Computed values

| Compound | Symmetry | Case | Functional | Result |
|---|---|---|---|---|
| Y2Rh2Ir3B4 | Fmmm | - | r2SCAN meta-GGA | mean Bader basin volume (Y) 14.4 Å³; mean Bader basin volume (Rh) 16.8 Å³; mean Bader basin volume (Ir) 18.1 Å³; mean Bader basin volume (B) 8.3 Å³ |
| AuNO2F6 | P2/m | at 1 GPa | r2SCAN+D3(BJ) | lattice constant a 4.688 Å; lattice constant b 5.482 Å; lattice constant c 4.809 Å; density 4.801 g/cm³; mean distance to the nearest neighbour 1.669 Å; shortest distance from Au to its first shell of neighbours 1.905 Å |
| KCaTaS4 | P21/m | - | r2SCAN + SOC | valence spin splitting 0.00 meV; valence spin splitting coefficient α 0.00 eV Å; conduction spin splitting 0.00 meV; conduction spin splitting coefficient α 0.00 eV Å |
| NaCdPO4 | Pnma | T = 300 K | r2SCAN meta-GGA | lattice thermal conductivity (a) 2.2 W/(m K); lattice thermal conductivity (b) 3.3 W/(m K); lattice thermal conductivity (c) 2.7 W/(m K) |